Simulation summary

La₄N₂SSe₂ in C2/m, holes in the valence band / HSE06+SOC / maximum power factor per unit relaxation time (PF/τ) at 300 K 4.4 ×10¹⁰ W/(m K² s) / maximum power factor per unit relaxation time (PF/τ) at 600 K 11 ×10¹⁰ W/(m K² s) / maximum power factor per unit relaxation time (PF/τ) at 900 K 19 ×10¹⁰ W/(m K² s)
Ba2MgAg3Sb4 in P-4m2 / r2SCAN+rVV10 / real relative permittivity (n² − k²) at 633 nm 11 / imaginary part of the relative permittivity at 633 nm 9.2
CrLiMgO₄V in P2/m / r2SCAN+U / volume 9 A^3/atom
CsI₃K₂ in P3̄m1 / vdW-DF2 / hole eff. mass (directional harmonic avg.) 1.122 m_e / polycrystalline shear modulus in the Voigt-Reuss-Hill approximation 5.77 GPa / aggregate Young's modulus Y (VRH) 14.88 GPa / elastic modulus C11 18.68 GPa / elastic modulus C12 6.33 GPa
NiPt(NH₃)₄(C₂O₄)₂·4H₂O in I222 / r2SCAN+U+rVV10 / magnetic moment 0.0 μ_B/atom
Ba3Bi2 in R-3c / HSE06 / calculated energy band gap 1.1 eV
Rb3H2I in P-3m1 / r2SCAN+rVV10 / closest Rb–H contact distance 3.07 Å / closest Rb–I contact distance 3.56 Å
Cu₂MgS₄Si in I4̄2m / PET-OMat-S (machine-learned potential) / lowest optical-branch frequency at the BZ center (negative for an imaginary mode) 78.97 cm^-1
CsI₆MnSr in P1 / r2SCAN+U+rVV10 / electron DOS mass mde 8.5 m_e / conduction band effective density of states Nc at 300 K 6.2e+20 cm⁻³ / splitting between the lowest CB and the next like-spin CB 0.04 eV / hole effective mass mp* 25 m_e / effective hole mass for density of states calculations 6.5 m_e / effective density of states in the valence band at 300 K 4.2e+20 cm⁻³
GeO₆Ta₂ in Cc / r2SCAN+SOC / spin splitting of the valence band 4 meV / spin-orbit-induced spin splitting in the conduction band 54 meV
Al₂MgO₆V in P1 / r2SCAN+U / magnesium electric field gradient (Vzz) 1.24 ×10²¹ V/m² / magnesium electric field gradient (EFG) asymmetry parameter 0.18 / Mg quadrupolar coupling constant CQ (absolute value) 5.98 MHz / max. NQR freq. (Mg) 1.78 MHz / vanadium electric field gradient (Vzz) 7.52 ×10²¹ V/m² / vanadium electric field gradient (EFG) asymmetry parameter 0.09
non-crystalline Se₆₄As₃₁Ge₅ / r2SCAN with HSE06's shift (remark: a learned potential made the glass; this method failed a lab check: Tauc gap, between like materials) / calculated optical band gap Eg from the Tauc plot 1.666 eV
CaCuZn6 in P4/mmm / r2SCAN / unscreened free-electron (Drude) plasma energy 6.96 eV / minimum unscreened plasma energy over polarizations 6.09 eV / lowest plasmon frequency 11.55 eV / quasi-static Q_LSPR (−ε1/ε2) at 633 nm 2.3 / solar absorptivity of the opaque material 18 % / luminous transmittance of a 10 nm thick film 32 %
MgAuZn2 in Cmcm / r2SCAN / DOS at EF 0.30 per eV per atom
In₂Te in Cmcm, -1% biaxial strain in the (100) plane / r2SCAN / lowest optical-branch frequency at the BZ center (negative for an imaginary mode) 26.53 cm^-1
Ba₅LaPd₄ in C2/m / r2SCAN / R at λ = 450 nm 37 % / R at λ = 550 nm 42 % / R at λ = 633 nm 46 % / R at λ = 650 nm 45 %